r2SCAN+rVV10 predicts that SrCe5P6 (C2/m) has a states at the Fermi level of 1.49 per eV per atom.
DFT (r2SCAN) predicts that PdPtZn4 (C2/m) has a states at the Fermi level of 0.27 per eV per atom.
DFT (r2SCAN) gives LaPtGeSi2 (No. 107) a states at the Fermi level of 0.24 per eV per atom.
DFT (r2SCAN) gives Ni2PtSi (I4/mcm) a states at the Fermi level of 0.27 per eV per atom.
DFT (r2SCAN) gives NbRhGa (No. 187) a states at the Fermi level of 0.41 per eV per atom.
DFT (r2SCAN) predicts that Sr2AlSn (No. 11) has a states at the Fermi level of 0.48 per eV per atom.
DFT (r2SCAN) predicts that TiFe4Si2 (P42/mnm) has a states at the Fermi level of 0.60 per eV per atom.
r2SCAN+rVV10 gives Hg2TaV2S6 (P-1) a states at the Fermi level of 0.33 per eV per atom.
DFT (r2SCAN) predicts that Pd2PtZn8 (C2/m) has a states at the Fermi level of 0.26 per eV per atom.
DFT (r2SCAN) predicts that SrAu3In6 (P21/m) has a states at the Fermi level of 0.40 per eV per atom.
DFT (r2SCAN) gives BaRh3In2 (No. 191) a states at the Fermi level of 0.52 per eV per atom.
r2SCAN+rVV10 predicts that Ba2Ag4SnBi3 (No. 115) has a states at the Fermi level of 0.32 per eV per atom.
DFT (r2SCAN) gives K2Ag (P6/mmm) a states at the Fermi level of 0.39 per eV per atom.
DFT (r2SCAN) gives Cs3Au3Ga (C2/m) a states at the Fermi level of 0.38 per eV per atom.
DFT (r2SCAN) gives Sc3Pt7Si4 (No. 12) a states at the Fermi level of 0.41 per eV per atom.
r2SCAN+rVV10 predicts that Ba2Sc2Bi2S (No. 139) has a states at the Fermi level of 0.92 per eV per atom.